First-principles data

Calculations on a Ho atom occupying a Bi lattice site (HoBi) in monoclinic BiIn2GaS6 (P21/m) (in the growth that favours it most) with r2SCAN+rVV10 with HSE06 band edges (remark: further charges may be stable) yield a ΔEf(q = +4) with the Fermi energy at the VBM of -1.65 eV, a ΔEf(q = +2) with the Fermi energy at the VBM of -0.57 eV and a ΔEf(q = 0) with the Fermi energy at the VBM of 0.37 eV.